Computed values

La3Ga2Al9 (space group Immm)
functional: r2SCAN
Bader partial charge averaged over La sites: 1.25 e
Bader partial charge averaged over Ga sites: -1.07 e
Bader partial charge averaged over Al sites: -0.18 e

InTa(PO4)2(SO4) (space group Cc), chlorine replacing oxygen, site 4a at 0.44 0.45 0.36
functional: r2SCAN with HSE06 band edges
no. of unpaired e⁻ (charge +1): 0.00
no. of unpaired e⁻ (charge 0): 1
no. of unpaired e⁻ (charge -1): 0.00

HoPtAs (space group P63/mmc)
functional: r2SCAN
C11: 236 GPa
C12: 152 GPa
C13: 68.6 GPa
C33: 151 GPa
C44: 49.9 GPa

ErNiBC (space group P4/nmm)
functional: r2SCAN + SOC
remark: The undoped crystal's own electrons and holes change the coefficient by 10 μV/K or more up to 10²¹ per cm³ at 300 K, up to 10²¹ at 600 K and up to 10²¹ at 900 K, and the second set's often at heavier doping and lower temperature too. Those values, of which some even have their sign reversed, hang on the overlap, and on giving electrons and holes the same relaxation time. r2SCAN can close a real gap
Seebeck coefficient S (undoped, DOS scattering, 300 K): 9 μV K⁻¹
Seebeck coefficient S (undoped, DOS scattering, 600 K): 18 μV K⁻¹
Seebeck coefficient S (undoped, DOS scattering, 900 K): 19 μV K⁻¹